Computed values

Within r2SCAN+rVV10, tetragonal Ba4Sb2O (space group I4mm) is found to have a mean phonon frequency (Ba) of 79 cm-1, a mean phonon frequency (Sb) of 85 cm-1 and a mean phonon frequency (O) of 254 cm-1.
Within LDA, the (100) surface of YSc2N3 (space group P4/nmm) (9.8 Å film) is found to have a surface electron affinity of 2.68 eV.
zinc-blende BeSe (space group F-43m) (+2.4% biaxial strain in the (111) plane, other dimensions held) was studied in r²SCAN, where its calculated smallest direct gap equals 4.507 eV. Experiment gives unstrained BeSe (zincblende, F-43m) a smallest direct gap of 5.5 eV (direct gap at zone centre).
A Ge-on-Zn antisite in stannite-type Cu2ZnGeSe4 was studied in r2SCAN with HSE06 band edges (remark: further charges may be stable), where its emission width at 300 K (hole capture at charge 0) equals 0.24 eV.